DFT results

Task: estimate the r2SCAN result for monoclinic ZnHf2Si2 in C2/m.
Answer: theoretical band gap including spin-orbit coupling 0.00 eV

Task: estimate the HSE06 result for TaPt2Se3 in P21/m.
Answer: theoretical band gap including spin-orbit coupling 0.00 eV

Q: What does r2SCAN give for HfOsSi in P-62m?
A: The theoretical band gap including spin-orbit coupling is 0.00 eV.

Task: estimate the HSE06 result for a chemically disordered alloy of As2S0.312Se2.688 in P21/c.
Answer: theoretical band gap including spin-orbit coupling 2.04 eV, theoretical smallest direct gap 2.37 eV and theoretical band-gap bowing 0.35 eV

Q: What does HSE06 give for orthorhombic SnInBa2Te5 in Cmc21?
A: The theoretical band gap including spin-orbit coupling is 0.00 eV.

Task: estimate the r2SCAN result for cubic IrCa6Sr2 in Fm-3m.
Answer: theoretical band gap including spin-orbit coupling 0.00 eV

Q: What does HSE06 give for a chemically disordered alloy of CdTe1−xSx (x = 0.743) in F-43m?
A: The theoretical band gap including spin-orbit coupling is 1.59 eV, the theoretical band-gap bowing is 1.46 eV and the bowing parameter with spin-orbit coupling is 1.76 eV.

Task: estimate the HSE06 result for a chemically disordered alloy of ZnTe1−xSex (x = 0.511) in F-43m.
Answer: theoretical band gap including spin-orbit coupling 1.93 eV and theoretical band-gap bowing 1.11 eV

Q: What does HSE06 give for a chemically disordered alloy of CdGexSi1−xP2 (x = 0.25) in I-42d?
A: The theoretical band gap including spin-orbit coupling is 2.00 eV.

Q: What does r2SCAN give for hexagonal Al3Ta5B in P63/mcm?
A: The theoretical band gap including spin-orbit coupling is 0.00 eV.

Q: What does r2SCAN give for cubic IrCo4Ti in F-43m?
A: The theoretical band gap including spin-orbit coupling is 0.00 eV.

Task: estimate the HSE06 result for cubic BiAuPt in F-43m.
Answer: theoretical band gap including spin-orbit coupling 0.00 eV

Q: What does r2SCAN give for Hf2TaRu5Si2 in P4/mbm?
A: The theoretical band gap including spin-orbit coupling is 0.00 eV.

Q: What does HSE06 give for a chemically disordered alloy of Bi2S0.312Se2.688 in Pnma?
A: The theoretical band gap including spin-orbit coupling is 1.16 eV, the theoretical smallest direct gap is 1.73 eV and the theoretical band-gap bowing is 0.33 eV.

Task: estimate the r2SCAN result for tetragonal W2Nb in I4/mmm.
Answer: theoretical band gap including spin-orbit coupling 0.00 eV

Task: estimate the r²SCAN+rVV10 result for NiCoTe4 in C2/m.
Answer: theoretical band gap including spin-orbit coupling 0.00 eV

Task: estimate the HSE06 result for monoclinic SnIn3S6 in P21/m.
Answer: theoretical band gap including spin-orbit coupling 0.00 eV

Task: estimate the r2SCAN result for monoclinic Zn2AuCu2 in C2/m.
Answer: theoretical band gap including spin-orbit coupling 0.00 eV

Q: What does r2SCAN give for orthorhombic AlPt2MgSr2 in Ibam?
A: The theoretical band gap including spin-orbit coupling is 0.00 eV.

Task: estimate the r2SCAN result for Co2TaGa in P63/mmc.
Answer: theoretical band gap including spin-orbit coupling 0.00 eV

Task: estimate the r2SCAN result for hexagonal Al3AuCu2Zr3 in P-62m.
Answer: theoretical band gap including spin-orbit coupling 0.00 eV

Q: What does HSE06 give for rhombohedral SnMg2S in R-3m?
A: The theoretical band gap including spin-orbit coupling is 0.00 eV.

Task: estimate the HSE06 result for trigonal HfPoS in P3m1.
Answer: theoretical band gap including spin-orbit coupling 0.00 eV

Task: estimate the r2SCAN result for Rb2AlNp3O12 in R-3m.
Answer: theoretical band gap including spin-orbit coupling 0.00 eV

Q: What does r2SCAN give for tetragonal CuIr3La2Si4 in P-4m2?
A: The theoretical band gap including spin-orbit coupling is 0.00 eV.

Task: estimate the r²SCAN+rVV10 result for monoclinic NpCuBaSe4 in P21/m.
Answer: theoretical band gap including spin-orbit coupling 0.00 eV

Q: What does r2SCAN give for monoclinic Sc6Ge2SbSe3 in C2/m?
A: The theoretical band gap including spin-orbit coupling is 0.00 eV.

Task: estimate the r²SCANh result for cubic Sn3Sr24SiO32 in Pm-3m.
Answer: theoretical band gap including spin-orbit coupling 3.14 eV, D_calc 4.89 g/cc and energy relative to competing phases 89 meV per atom

Q: What does r2SCAN give for orthorhombic AuMgCa in Pnma?
A: The theoretical band gap including spin-orbit coupling is 0.00 eV.

Q: What does HSE06 give for half-Heusler LuPdBi in F-43m?
A: The theoretical band gap including spin-orbit coupling is 0.00 eV.

Task: estimate the r2SCAN result for monoclinic Al2Au4La3 in C2/m.
Answer: theoretical band gap including spin-orbit coupling 0.00 eV

Task: estimate the r²SCAN+rVV10 result for orthorhombic PtTa2S5 in Cmcm.
Answer: theoretical band gap including spin-orbit coupling 0.00 eV